Calculated properties

Within DFT (r2SCAN), BaSc2Mg [Fm-3m] is found to have an average DOS within approximately ±0.2 eV of the Fermi level of 2.096 states/eV per atom, an average v_F of 1.656 10⁵ m/s, a direction-averaged Drude plasma frequency of 2.448 eV and a ⟨ρλ⟩ (orientational average) of 16.33 10⁻¹⁶ Ω m².